Task: estimate the LDA result for fcc nickel.
Answer: unit cell volume 40.21 Å³, number of atoms in the cell 4 and volume per atom 10.05 Å³

Task: estimate the PET-OMat-S (machine-learned potential) result for ScGeSe (P4/nmm).
Answer: volume of the unit cell 118.3 Å³ and number of formula units Z 2

Task: estimate the PET-OMat-S (machine-learned potential) result for NaLiH2 (P4/mmm).
Answer: unit cell volume 45.23 Å³ and number of formula units Z 1

Task: estimate the r²SCAN result for Tl2HgGeS4 (Pmn21).
Answer: unit cell volume (16 atoms) 466.7 Å³

Q: What does r²SCAN give for Sr3GdRhO6 (R-3c)?
A: The cell volume V (hexagonal axes) is 947.8 Å³ and the number of atoms in the cell is 66.

Q: What does r²SCAN give for Y2Ni3Si5 (Ibam)?
A: The volume of the unit cell is 595.2 Å³ and the number of formula units Z is 4.

Task: estimate the vdW-DF2 result for CaPdP (Pmc21).
Answer: cell volume 257.2 Å³, number of atoms in the cell 12 and volume per atom 21.43 Å³

Task: estimate the PET-MAD-S 1.6 (machine-learned potential) result for V3Pd2 (I4/mmm).
Answer: unit cell volume 139.1 Å³ and number of atoms in the cell 10